Computed values

Q: What does r²SCAN with HSE06 band edges give for iron at an interstitial site (Fe$_\text{i}$) in 4H-silicon carbide?
A: The zero phonon line (hole capture at charge 0) is 1.69 eV, the relaxation energy (hole capture at charge 0) is 0.45 eV, the emission peak if radiative (hole capture at charge 0) is 1.24 eV and the emission width at 300 K (hole capture at charge 0) is 0.46 eV.

Task: estimate the r²SCAN with HSE06 band edges result for hydrogen at an interstitial site (H$_\text{i}$) in Na$_3$SbO$_3$ (I$\bar{4}$3m).
Answer: zero phonon line (hole capture at charge 0) 2.20 eV, relaxation energy (hole capture at charge 0) 1.48 eV, mean phonon energy (hole capture at charge 0) 29 meV, lower bound on the Huang Rhys factor (hole capture at charge 0) 50.6, classical barrier to nonradiative capture (hole capture at charge 0) 0.09 eV and emission peak if radiative (hole capture at charge 0) 0.73 eV

Task: estimate the HSE06 result for tungsten incorporated on the tantalum sublattice (W$_\text{Ta}$) in ferroelectric lithium tantalate (R3c).
Answer: zero phonon line (hole capture at charge 0) 4.04 eV, relaxation energy (hole capture at charge 0) 1.07 eV, mean phonon energy (hole capture at charge 0) 91 meV, lower bound on the Huang Rhys factor (hole capture at charge 0) 11.8, classical barrier to nonradiative capture (hole capture at charge 0) 2.07 eV and emission peak if radiative (hole capture at charge 0) 2.98 eV

Q: What does r²SCAN with HSE06 band edges give for beryllium incorporated on the boron sublattice (Be$_\text{B}$) in silver orthoborate (R$\bar{3}$c) (remark: further charges may be stable)?
A: The zero phonon line (electron capture at charge 0) is 1.35 eV, the relaxation energy (electron capture at charge 0) is 0.73 eV, the mean phonon energy (electron capture at charge 0) is 46 meV, the classical barrier to nonradiative capture (electron capture at charge 0) is 0.13 eV, the emission peak if radiative (electron capture at charge 0) is 0.62 eV and the emission width at 300 K (electron capture at charge 0) is 0.51 eV.

Q: What does r²SCAN with HSE06 band edges give for interstitial oxygen (O$_\text{i}$) in barium metaniobate (Pbam)?
A: The zero phonon line (electron capture at charge -1) is 2.33 eV, the relaxation energy (electron capture at charge -1) is 1.39 eV, the mean phonon energy (electron capture at charge -1) is 59 meV, the lower bound on the Huang Rhys factor (electron capture at charge -1) is 23.5 and the emission peak if radiative (electron capture at charge -1) is 0.94 eV.

Q: What does r²SCAN with HSE06 band edges give for oxygen incorporated on the phosphorus sublattice (O$_\text{P}$) in Al$_2$Ca$_3$P$_4$ (C2/c) (site (0.16, 0.09, 0.94), multiplicity 8, Wyckoff letter f) (remark: further charges may be stable)?
A: The zero phonon line (hole capture at charge -1) is 1.69 eV, the relaxation energy (hole capture at charge -1) is 0.60 eV, the mean phonon energy (hole capture at charge -1) is 38 meV, the lower bound on the Huang Rhys factor (hole capture at charge -1) is 15.8, the classical barrier to nonradiative capture (hole capture at charge -1) is 0.50 eV and the emission peak if radiative (hole capture at charge -1) is 1.09 eV.

Q: What does r²SCAN with HSE06 band edges give for potassium incorporated on the barium sublattice (K$_\text{Ba}$) in NbBaSbO$_6$ (P$\bar{3}$1c)?
A: The zero phonon line (electron capture at charge 0) is 3.25 eV, the relaxation energy (electron capture at charge 0) is 1.20 eV, the mean phonon energy (electron capture at charge 0) is 54 meV, the classical barrier to nonradiative capture (electron capture at charge 0) is 0.88 eV, the emission peak if radiative (electron capture at charge 0) is 2.05 eV and the emission width at 300 K (electron capture at charge 0) is 0.68 eV.

Task: estimate the r²SCAN with HSE06 band edges result for vanadium incorporated on the copper sublattice in Al$_2$Cu$_2$Se$_3$S (C2).
Answer: zero phonon line (hole capture at charge 0) 1.76 eV, relaxation energy (hole capture at charge 0) 0.47 eV, mean phonon energy (hole capture at charge 0) 28 meV, lower bound on the Huang Rhys factor (hole capture at charge 0) 17.1, classical barrier to nonradiative capture (hole capture at charge 0) 0.89 eV and emission peak if radiative (hole capture at charge 0) 1.29 eV

Task: estimate the HSE06 result for a gallium-on-nitrogen antisite (Ga$_\text{N}$) in gallium nitride (remark: further charges may be stable).
Answer: zero phonon line (electron capture at charge +2) 1.87 eV, relaxation energy (electron capture at charge +2) 1.06 eV, mean phonon energy (electron capture at charge +2) 39 meV, lower bound on the Huang Rhys factor (electron capture at charge +2) 27.3, classical barrier to nonradiative capture (electron capture at charge +2) 0.16 eV and emission peak if radiative (electron capture at charge +2) 0.81 eV

Q: What does r²SCAN+rVV10 with HSE06 band edges give for nitrogen incorporated on the selenium sublattice (N$_\text{Se}$) in GeAsSe (Pnna)?
A: The zero phonon line (electron capture at charge 0) is 1.51 eV, the relaxation energy (electron capture at charge 0) is 0.28 eV, the mean phonon energy (electron capture at charge 0) is 30 meV, the lower bound on the Huang Rhys factor (electron capture at charge 0) is 9.4, the classical barrier to nonradiative capture (electron capture at charge 0) is 1.32 eV and the emission peak if radiative (electron capture at charge 0) is 1.22 eV.

Q: What does r²SCAN+rVV10 with HSE06 band edges give for an antimony vacancy (V$_\text{Sb}$) in hexagonal antiperovskite Ba$_3$SbN (P6$_3$/mmc) (remark: further charges may be stable)?
A: The zero phonon line (electron capture at charge +2) is 0.91 eV, the relaxation energy (electron capture at charge +2) is 0.22 eV, the emission peak if radiative (electron capture at charge +2) is 0.68 eV and the emission width at 300 K (electron capture at charge +2) is 0.25 eV.

Task: estimate the r²SCAN with HSE06 band edges result for a tungsten-on-bismuth antisite (W$_\text{Bi}$) in russellite bismuth tungstate (at (0.02, 0.58, 0.49), Wyckoff 4a) (remark: further charges may be stable).
Answer: zero phonon line (hole capture at charge +2) 2.68 eV, relaxation energy (hole capture at charge +2) 0.85 eV, mean phonon energy (hole capture at charge +2) 66 meV, classical barrier to nonradiative capture (hole capture at charge +2) 0.99 eV, emission peak if radiative (hole capture at charge +2) 1.83 eV and emission width at 300 K (hole capture at charge +2) 0.60 eV

Task: estimate the r²SCAN with HSE06 band edges result for a phosphorus-on-gallium antisite (P$_\text{Ga}$) in ordered GaAs$_{0.25}$P$_{0.75}$ (P$\bar{4}$3m).
Answer: zero phonon line (electron capture at charge +2) 1.07 eV, relaxation energy (electron capture at charge +2) 0.27 eV, mean phonon energy (electron capture at charge +2) 32 meV, lower bound on the Huang Rhys factor (electron capture at charge +2) 8.6, classical barrier to nonradiative capture (electron capture at charge +2) 0.58 eV and emission peak if radiative (electron capture at charge +2) 0.79 eV

Q: What does r²SCAN with HSE06 band edges give for interstitial O in Cd3ZnO4 (Pmn21)?
A: The zero phonon line (hole capture at charge 0) is 0.78 eV, the relaxation energy (hole capture at charge 0) is 0.33 eV, the classical barrier to nonradiative capture (hole capture at charge 0) is 0.15 eV and the emission peak if radiative (hole capture at charge 0) is 0.45 eV.

Q: What does r²SCAN with HSE06 band edges give for a zirconium-on-barium antisite (Zr$_\text{Ba}$) in β-barium hexafluorozirconate?
A: The zero phonon line (hole capture at charge +1) is 6.46 eV, the relaxation energy (hole capture at charge +1) is 1.74 eV, the mean phonon energy (hole capture at charge +1) is 55 meV, the lower bound on the Huang Rhys factor (hole capture at charge +1) is 31.7, the classical barrier to nonradiative capture (hole capture at charge +1) is 3.21 eV and the emission peak if radiative (hole capture at charge +1) is 4.73 eV.

Task: estimate the r²SCAN with HSE06 band edges result for tungsten incorporated on the tantalum sublattice (W$_\text{Ta}$) in argyrodite-type TaAg$_7$S$_6$ (Pc) (remark: further charges may be stable).
Answer: zero phonon line (hole capture at charge 0) 1.24 eV, relaxation energy (hole capture at charge 0) 0.20 eV, mean phonon energy (hole capture at charge 0) 32 meV, lower bound on the Huang Rhys factor (hole capture at charge 0) 6.4, classical barrier to nonradiative capture (hole capture at charge 0) 1.31 eV and emission peak if radiative (hole capture at charge 0) 1.04 eV

Q: What does r²SCAN with HSE06 band edges give for lithium incorporated on the zinc sublattice (Li$_\text{Zn}$) in sodium zinc phosphate (P2$_1$/c) (remark: further charges may be stable)?
A: The zero phonon line (electron capture at charge 0) is 3.90 eV, the relaxation energy (electron capture at charge 0) is 1.42 eV, the mean phonon energy (electron capture at charge 0) is 82 meV, the lower bound on the Huang Rhys factor (electron capture at charge 0) is 17.3, the classical barrier to nonradiative capture (electron capture at charge 0) is 1.08 eV and the emission peak if radiative (electron capture at charge 0) is 2.48 eV.

Q: What does r²SCAN with HSE06 band edges give for a silicon vacancy (V$_\text{Si}$) in bismuth metasilicate (Cmc2$_1$)?
A: The zero phonon line (electron capture at charge 0) is 2.13 eV, the relaxation energy (electron capture at charge 0) is 1.14 eV, the mean phonon energy (electron capture at charge 0) is 99 meV, the classical barrier to nonradiative capture (electron capture at charge 0) is 0.22 eV, the emission peak if radiative (electron capture at charge 0) is 0.99 eV and the emission width at 300 K (electron capture at charge 0) is 0.81 eV.

Task: estimate the r²SCAN+rVV10 with HSE06 band edges result for interstitial tin (Sn$_\text{i}$) in chalcopyrite SnMgAs$_2$ (I$\bar{4}$2d) (remark: further charges may be stable).
Answer: zero phonon line (hole capture at charge +1) 0.85 eV, relaxation energy (hole capture at charge +1) 0.21 eV, emission peak if radiative (hole capture at charge +1) 0.64 eV and emission width at 300 K (hole capture at charge +1) 0.25 eV

Q: What does r²SCAN with HSE06 band edges give for aluminum incorporated on the silicon sublattice (Al$_\text{Si}$) in PtSr$_8$Si$_2$O$_{14}$ (C2) (remark: further charges may be stable)?
A: The zero phonon line (electron capture at charge 0) is 3.05 eV, the relaxation energy (electron capture at charge 0) is 0.86 eV, the mean phonon energy (electron capture at charge 0) is 63 meV, the lower bound on the Huang Rhys factor (electron capture at charge 0) is 13.6, the classical barrier to nonradiative capture (electron capture at charge 0) is 1.40 eV and the emission peak if radiative (electron capture at charge 0) is 2.19 eV.

Q: What does r²SCAN with HSE06 band edges give for interstitial P in B2AsP (P-4m2)?
A: The zero phonon line (hole capture at charge -1) is 0.96 eV, the relaxation energy (hole capture at charge -1) is 0.31 eV, the mean phonon energy (hole capture at charge -1) is 27 meV, the lower bound on the Huang Rhys factor (hole capture at charge -1) is 11.3, the classical barrier to nonradiative capture (hole capture at charge -1) is 0.34 eV and the emission peak if radiative (hole capture at charge -1) is 0.65 eV.

Q: What does r²SCAN with HSE06 band edges give for interstitial oxygen (O$_\text{i}$) in ringwoodite (magnesium orthosilicate) (remark: further charges may be stable)?
A: The zero phonon line (hole capture at charge -2) is 4.25 eV, the relaxation energy (hole capture at charge -2) is 1.31 eV, the mean phonon energy (hole capture at charge -2) is 74 meV, the lower bound on the Huang Rhys factor (hole capture at charge -2) is 17.7, the classical barrier to nonradiative capture (hole capture at charge -2) is 1.65 eV and the emission peak if radiative (hole capture at charge -2) is 2.94 eV.

Q: What does r²SCAN+rVV10 with HSE06 band edges give for tellurium incorporated on the iodine sublattice (Te$_\text{I}$) in K$_2$Rb$_2$OI$_2$ (I4/mmm) (remark: further charges may be stable)?
A: The zero phonon line (electron capture at charge 0) is 1.48 eV, the relaxation energy (electron capture at charge 0) is 0.50 eV, the mean phonon energy (electron capture at charge 0) is 17 meV, the lower bound on the Huang Rhys factor (electron capture at charge 0) is 29.0, the classical barrier to nonradiative capture (electron capture at charge 0) is 0.47 eV and the emission peak if radiative (electron capture at charge 0) is 0.98 eV.

Q: What does r²SCAN+rVV10 with HSE06 band edges give for Al vacancy in Mg2Al2S5 (P-3m1) (remark: further charges may be stable)?
A: The zero phonon line (hole capture at charge -2) is 1.49 eV and the classical barrier to nonradiative capture (hole capture at charge -2) is 0.04 eV.